[r2SCAN+rVV10] ordered PbTe0.75S0.25 (P4/mmm): CBM effective mass = 0.20 m0
[DFT-r2SCAN] AsN3Si2 (P21) (remark: doubtful): CBM effective mass = 0.72 m0
[r2SCAN+U] NiNb2O6 (P-1): CBM effective mass = 3.10 m0
[r2SCAN+rVV10] AgAsB2O6 (C2/c): CBM effective mass = 0.69 m0
[EV93] InAl2GaAsPSb2 (P1), 2 + 2 superlattice: CBM effective mass = 0.21 m0
[r2SCAN+U] MgV4O10·4H2O (P-1): CBM effective mass = 8.60 m0
[r2SCAN+rVV10] AsAuSe (P21/c): CBM effective mass = 0.20 m0
[r2SCAN+rVV10] F6PoTc (C2/m): CBM effective mass = 7.70 m0
[DFT-r2SCAN] AgF4H2Rb (I222): CBM effective mass = 0.61 m0
[r2SCAN+rVV10] NpS6Tl8 (R-3): CBM effective mass = 5.50 m0
[r2SCAN+rVV10] BaBr8CdSr2 (P2/m): CBM effective mass = 0.56 m0
[DFT-r2SCAN] Mg2Cd2Se3S (P1): CBM effective mass = 0.18 m0
[r2SCAN+rVV10] RbTlGeS3 (C2/m): CBM effective mass = 1.10 m0
[r2SCAN+U] CsFe(SeO3)(SeO4) (R32): CBM effective mass = 11.00 m0
[DFT-r2SCAN] GaO6RuSr2 (Fm-3m): CBM effective mass = 1.40 m0
[r2SCAN+rVV10] AgBi2InSe5 (Cmc21): CBM effective mass = 0.41 m0
[TASK] AuCl2Cs4H (P2/m) (remark: doubtful): CBM effective mass = 1.13 m0
[r2SCAN+rVV10] Cl8Sr3Tl2 (C2/m): CBM effective mass = 0.63 m0
[DFT-r2SCAN] Au6NbS8Ta (P-4m2): CBM effective mass = 0.24 m0
[AM05] Br5Cs2GeI (I4mm): CBM effective mass = 0.37 m0
[TASK] AtBr3Hg2 (Cm): CBM effective mass = 1.07 m0
[r2SCAN+U] CrF8Li2Tl (Cmmm): CBM effective mass = 0.83 m0
[DFT-r2SCAN] Ti4Sn(PO4)6 (R-3): CBM effective mass = 17.00 m0
[DFT-r2SCAN] Rb2Zn3F8 (C2/m): CBM effective mass = 0.54 m0